First-principles data

ScMoC2 in P63/mmc | PET-MAD-S 1.6 (machine-learned potential) | wavenumber of the lowest-lying optical phonon at the Brillouin zone centre (negative if imaginary) 128.6 cm⁻¹
AgGaSe4Si in No. 82 | DFT-r2SCAN | wavenumber of the lowest-lying optical phonon at the Brillouin zone centre (negative if imaginary) 49.04 cm⁻¹ | relative permittivity εr (electronic contribution, averaged over directions) 6.799 | isotropically averaged refractive index n(λ → ∞) 2.607 | extraordinary minus ordinary refractive index -0.010
Pd2Ti3W in No. 65, under 4.5 GPa pressure | PET-MAD-S 1.6 (machine-learned potential) | wavenumber of the lowest-lying optical phonon at the Brillouin zone centre (negative if imaginary) 106.0 cm⁻¹
HgSnSe in Cmme, +2% biaxial strain in the (001) plane, other dimensions held | DFT (LDA) | wavenumber of the lowest-lying optical phonon at the Brillouin zone centre (negative if imaginary) -53.93 cm⁻¹
C2CsKPd in No. 156 | MACE-MPA-0 (machine-learned potential) | wavenumber of the lowest-lying optical phonon at the Brillouin zone centre (negative if imaginary) 27.28 cm⁻¹
Ba4Li3AgAs4 in Imm2, on the lattice of Ba4Li3AgP4 | DFT-r2SCAN | wavenumber of the lowest-lying optical phonon at the Brillouin zone centre (negative if imaginary) 70.20 cm⁻¹
S5Se3Sn3Ti in No. 160 | MACE-MPA-0 (machine-learned potential) | wavenumber of the lowest-lying optical phonon at the Brillouin zone centre (negative if imaginary) 46.30 cm⁻¹
AuGaTe2 in No. 1 | PET-OMat-S+D3(BJ) (machine-learned potential) | wavenumber of the lowest-lying optical phonon at the Brillouin zone centre (negative if imaginary) 26.33 cm⁻¹
MgAg3B in P63/mmc | PET-OMAD-S (machine-learned potential) | wavenumber of the lowest-lying optical phonon at the Brillouin zone centre (negative if imaginary) -305.6 cm⁻¹
CoSi2 in No. 140, under 3 GPa pressure | GFN1-xTB (tight binding) | wavenumber of the lowest-lying optical phonon at the Brillouin zone centre (negative if imaginary) 84.76 cm⁻¹
Al3In2N5 in Immm | SevenNet-0 (machine-learned potential) | wavenumber of the lowest-lying optical phonon at the Brillouin zone centre (negative if imaginary) -278.5 cm⁻¹
beta-BW, -1.2% [010] uniaxial strain | HISS | wavenumber of the lowest-lying optical phonon at the Brillouin zone centre (negative if imaginary) 173.0 cm⁻¹
Fe3MoSi2 in No. 123, -0.8% [001] uniaxial strain | DFT-PBEsol | wavenumber of the lowest-lying optical phonon at the Brillouin zone centre (negative if imaginary) 145.0 cm⁻¹
Al2CuRu in No. 67 | DFT-PBEsol | wavenumber of the lowest-lying optical phonon at the Brillouin zone centre (negative if imaginary) 116.8 cm⁻¹
AgGaSe2 in No. 115 | rev-vdW-DF2 | wavenumber of the lowest-lying optical phonon at the Brillouin zone centre (negative if imaginary) -40.41 cm⁻¹
BiAsSe in C2/m, at 2 GPa | DFT (LDA) | wavenumber of the lowest-lying optical phonon at the Brillouin zone centre (negative if imaginary) -49.72 cm⁻¹
BaSrGe2O6 in Fm-3m | MACE-MPA-0 (machine-learned potential) | wavenumber of the lowest-lying optical phonon at the Brillouin zone centre (negative if imaginary) 95.34 cm⁻¹
B19 NbPt, strained +1.8% in shear between [010] and [001] | DFT-PBEsol | wavenumber of the lowest-lying optical phonon at the Brillouin zone centre (negative if imaginary) 90.64 cm⁻¹
La2Pd2PBiO2 in P4mm, at 5 GPa | DFT-PBEsol | wavenumber of the lowest-lying optical phonon at the Brillouin zone centre (negative if imaginary) 54.31 cm⁻¹
Sc6CuAuIn4 in I4/mmm, -1.5% biaxial strain in the (001) plane | DFT-r2SCAN | wavenumber of the lowest-lying optical phonon at the Brillouin zone centre (negative if imaginary) 17.78 cm⁻¹
pyrite-type PtSb2, (001) in-plane biaxial strain of -0.75% | DFT-r2SCAN | wavenumber of the lowest-lying optical phonon at the Brillouin zone centre (negative if imaginary) 80.07 cm⁻¹
Ta3Nb5Au2 in Amm2, at 8 GPa | DFT-r2SCAN | wavenumber of the lowest-lying optical phonon at the Brillouin zone centre (negative if imaginary) 43.87 cm⁻¹
C5H5Br5 in No. 14 | PET-OMAD-S+D3(BJ) (machine-learned potential) | wavenumber of the lowest-lying optical phonon at the Brillouin zone centre (negative if imaginary) 27.43 cm⁻¹
AgSe2Tl in No. 166, (11-20) in-plane biaxial strain of +2.4% | DFT-r2SCAN | wavenumber of the lowest-lying optical phonon at the Brillouin zone centre (negative if imaginary) 29.70 cm⁻¹